formula; space group; system; functional; interstitial hydrogen binding energy [eV]; ΔV on adding one H atom [Å3]; net spin moment change of the simulation cell after inserting one hydrogen atom [μB]
Y6Sc13Pt45; R3m; interstitial H; r²SCAN; 1.13; 0.7; -0.80